First-principles data

Task: estimate the r²SCAN+rVV10 result for amorphous Ti69Nb19Bi12 oxide (remark: a learned potential made the glass).
Answer: vibrational entropy at 300 K 2.25 k_B per atom and zero-point energy 71.6 meV/atom